Al5Ba5Sn (P-6m2, hexagonal) by r²SCAN (remark: metallic, and in good metals electrons carry most of the heat) → κ_el at 300 K from the Wiedemann–Franz relation 8.9 W/m·K, K/μ 1.59, v_l 3.66 km s⁻¹, shear-wave speed c_s 2.14 km s⁻¹, mean sound velocity v_m 2.37 km s⁻¹, θ_D 221 K, lower limit of lattice thermal conductivity 0.43 W/m·K
AlCuMg14O16 (P4/mmm, tetragonal), T = 300 K by r²SCAN → lattice thermal conductivity (k_L) 12 W/m·K, isotope-pure lattice thermal conductivity (LTC) 12 W/m·K, phonon thermal conductivity for a grain size of 100 nm 6.8 W/m·K, phonon thermal diffusivity D_ph 3.7 mm²/s, volumetric specific heat at constant volume 3.32 MJ/(m³ K), heat-capacity-weighted anharmonic phonon linewidth as a percentage of frequency 2.0
Al2Fe2IrPdTi2 (P-4m2, tetragonal) by r²SCAN → largest spin magnetic moment in an atom-centered sphere 1.49 μB
Rh2Ta (Pnma, orthorhombic), T = 300 K by r²SCAN → median phonon MFP for thermal transport 9.7 nm, median phonon group velocity (heat-carrying modes) 1.9 km s⁻¹, median relaxation time τ of the heat carriers 5.1 ps
CuInSTe2Zr (Cmcm, orthorhombic) by r²SCAN → EFG V_zz (Cu) 2.55 ×10²¹ V/m², asymmetry parameter of the electric field gradient at Cu 0.81, absolute value of the nuclear quadrupole coupling constant of copper 13.6 MHz, max. NQR freq. (Cu) 7.49 MHz, EFG V_zz (In) -4.96 ×10²¹ V/m², asymmetry parameter of the electric field gradient at In 0.24
Au4BaGe2 (C2/m, monoclinic) by r²SCAN → C44 6.9 GPa, C55 46.2 GPa, C66 42.1 GPa, C15 1.3 GPa, C25 3.7 GPa, C35 -3.5 GPa
InZn2Zr (P4/mmm, tetragonal) by r²SCAN → C11 181 GPa, C12 68.5 GPa, C13 64.3 GPa, C33 161 GPa, C44 71.4 GPa, C66 78.1 GPa
CoMoS6Ti (R3m, rhombohedral) by r2SCAN+rVV10 → net magnetization 0.0 μ_B/atom
ErNiNpO6 (P-31c, trigonal) by r2SCAN+U → separation of the two highest valence bands in the VBM spin channel 0.07 eV
moganite (silica), interstitial lithium atom by r2SCAN, against HSE06's band edges → position of the defect's donor level below E_CBM 1.46 eV, depth of the defect's deepest level from the nearer band edge 1.46 eV
Ga7Te10 (R32, rhombohedral) by r2SCAN+rVV10 and r2SCAN (remark: signs depend on the cell's orientation) → piezoelectric stress coefficient e11 -0.02 C/m², piezoelectric stress coefficient e14 0.04 C/m²
AgAu2Mg2Sc2Zn (P-4m2, tetragonal) by PET-MAD-S 1.6 (machine-learned potential) (remark: without LO-TO splitting) → highest phonon wavenumber at q = 0 (without LO–TO splitting) 248 cm^-1